crystal  symmetry  system  theory  remark  result
Co2TaAl  Fm-3m  -  r2SCAN+DMFT at 600 K with a fixed double counting, paramagnetic  -  DMFT gap in the paramagnetic phase 0.0 eV
Fe8Ge  I4/mmm  -  PBEsol+DMFT at 600 K with a fixed double counting, paramagnetic  -  DMFT gap in the paramagnetic phase 0.0 eV; ratio of the DMFT effective mass to the band mass 4.16; DMFT electronic specific heat coefficient per formula unit 228.6 mJ/(mol K²); largest instantaneous local magnetic moment along one axis from DMFT 2.37 μB; largest long-lived local moment along one axis in paramagnetic DMFT 1.79 μB
tetragonal Al4Co5  I4/mmm  double counting: fixed, bands: pbesol, kelvin: 600  PBEsol+DMFT at 600 K with a fixed double counting, paramagnetic  -  DMFT gap in the paramagnetic phase 0.0 eV; ratio of the DMFT effective mass to the band mass 2.23; DMFT electronic specific heat coefficient per formula unit 52.2 mJ/(mol K²); largest long-lived local moment along one axis in paramagnetic DMFT 0.72 μB; largest instantaneous local magnetic moment along one axis from DMFT 1.52 μB
CoAlSi  P21/m  -  PBEsol+DMFT at 600 K with a fixed double counting, paramagnetic  -  DMFT gap in the paramagnetic phase 0.0 eV; ratio of the DMFT effective mass to the band mass 1.19; DMFT electronic specific heat coefficient per formula unit 4.2 mJ/(mol K²); largest instantaneous local magnetic moment along one axis from DMFT 1.30 μB; largest long-lived local moment along one axis in paramagnetic DMFT 0.09 μB
CaRh5P3  Cmcm  -  r2SCAN+DMFT at 600 K with a fixed double counting, paramagnetic  -  DMFT gap in the paramagnetic phase 0.0 eV; ratio of the DMFT effective mass to the band mass 1.10; DMFT electronic specific heat coefficient per formula unit 7.6 mJ/(mol K²); largest instantaneous local magnetic moment along one axis from DMFT 1.18 μB; largest long-lived local moment along one axis in paramagnetic DMFT 0.06 μB
monoclinic As3CaFe5  P2_1/m  -  r2SCAN+DMFT at 600 K with a fixed double counting, paramagnetic  -  DMFT gap in the paramagnetic phase 0.0 eV; largest instantaneous local magnetic moment along one axis from DMFT 2.47 μB; long-time local moment from DMFT 2.04 μB
tetragonal Pd8Te  I4/mmm  -  PBEsol+DMFT at 600 K with a fixed double counting, paramagnetic  -  DMFT gap in the paramagnetic phase 0.0 eV; ratio of the DMFT effective mass to the band mass 1.10; DMFT electronic specific heat coefficient per formula unit 17.5 mJ/(mol K²); largest instantaneous local magnetic moment along one axis from DMFT 0.68 μB; largest long-lived local moment along one axis in paramagnetic DMFT 0.10 μB
tetragonal CoMgPd5V  P4/mmm  double counting: fixed, bands: r2scan, kelvin: 600  r2SCAN+DMFT at 600 K with a fixed double counting, paramagnetic  -  DMFT gap in the paramagnetic phase 0.0 eV; largest long-lived local moment along one axis in paramagnetic DMFT 0.72 μB
AlV3S6  P-1  double counting: fixed, bands: pbesol, kelvin: 600  PBEsol+DMFT at 600 K with a fixed double counting, paramagnetic  -  DMFT gap in the paramagnetic phase 0.0 eV; largest long-lived local moment along one axis in paramagnetic DMFT 2.04 μB; largest instantaneous local magnetic moment along one axis from DMFT 2.47 μB
trigonal Fe7GaRh4  P-3m1  double counting: fixed, bands: pbesol, kelvin: 600  PBEsol+DMFT at 600 K with a fixed double counting, paramagnetic  -  DMFT gap in the paramagnetic phase 0.0 eV; largest long-lived local moment along one axis in paramagnetic DMFT 2.76 μB; largest instantaneous local magnetic moment along one axis from DMFT 2.93 μB
tetragonal Fe2Ge2MgZn  P4/nmm  double counting: fixed, bands: r2scan, kelvin: 600  r2SCAN+DMFT at 600 K with a fixed double counting, paramagnetic  -  DMFT gap in the paramagnetic phase 0.0 eV
tetragonal Al15Co19Ni  I4  double counting: fixed, bands: pbesol, kelvin: 600  PBEsol+DMFT at 600 K with a fixed double counting, paramagnetic  -  DMFT gap in the paramagnetic phase 0.0 eV; ratio of the DMFT effective mass to the band mass 2.21; DMFT electronic specific heat coefficient per formula unit 204.7 mJ/(mol K²); largest long-lived local moment along one axis in paramagnetic DMFT 0.75 μB; largest instantaneous local magnetic moment along one axis from DMFT 1.53 μB
Ti2Co3CuGa2  Pn-3m  u: 4.5, double counting: fixed, bands: pbesol, kelvin: 600  PBEsol+DMFT at 600 K with U = 4.5 eV and a fixed double counting, paramagnetic  -  DMFT gap in the paramagnetic phase 0.0 eV; ratio of the DMFT effective mass to the band mass 1.45; DMFT electronic specific heat coefficient per formula unit 28.0 mJ/(mol K²); largest long-lived local moment along one axis in paramagnetic DMFT 0.33 μB; largest instantaneous local magnetic moment along one axis from DMFT 1.59 μB
orthorhombic Al3C6Mn4Mo2Ti3  Cmcm  double counting: fixed, bands: r2scan, kelvin: 600  r2SCAN+DMFT at 600 K with a fixed double counting, paramagnetic  -  DMFT gap in the paramagnetic phase 0.0 eV; ratio of the DMFT effective mass to the band mass 1.37; DMFT electronic specific heat coefficient per formula unit 26.2 mJ/(mol K²); largest long-lived local moment along one axis in paramagnetic DMFT 0.40 μB; largest instantaneous local magnetic moment along one axis from DMFT 1.94 μB
Li5Fe4Co2As6  Pmm2  -  PBEsol+DMFT at 600 K with a fixed double counting, paramagnetic  -  DMFT gap in the paramagnetic phase 0.0 eV; ratio of the DMFT effective mass to the band mass 2.27; DMFT electronic specific heat coefficient per formula unit 34.7 mJ/(mol K²); largest instantaneous local magnetic moment along one axis from DMFT 2.26 μB; largest long-lived local moment along one axis in paramagnetic DMFT 1.38 μB
orthorhombic C2NdNi  Amm2  double counting: fixed, bands: r2scan, kelvin: 600  r2SCAN+DMFT at 600 K with a fixed double counting, paramagnetic  4f levels left out  DMFT gap in the paramagnetic phase 0.0 eV; ratio of the DMFT effective mass to the band mass 1.06